{"formula": "CaBePH", "sg": "P4/nmm", "xc": "HSE06 hybrid DFT", "calculated band gap Eg [eV]": 1.82}